DFT results

## Zr6CuC4 (Cmcm)
r2SCAN results
real part ε$_{1}$ of the complex permittivity for 633 nm light: 3.9
imaginary part of the relative permittivity at 633 nm: 13

## AmZn$_{5}$ (P6/mmm)
r2SCAN results
mean Bader effective charge Q$_{B}$ of Am: 1.13 e
mean Bader effective charge Q$_{B}$ of Zn: -0.23 e